First-principles data

PBE+D3(BJ) run on ordered HfTe0.5Se1.5 (P-3m1) finished: unit cell volume (12 atoms) = 306.3 Å³
r2SCAN run on Rb3Mn4F12 (Pmmm) finished: volume of the unit cell = 283.9 Å³, number of atoms in the cell = 19, volume per atom = 14.94 Å³
rMS-RPBEl run on CaMg2Pt2 (I4/mmm) finished: cell volume = 210.8 Å³, number of formula units Z = 2
PBEsol run on TaFeGe (P63mc) finished: volume of the conventional unit cell (6 atoms) = 85.36 Å³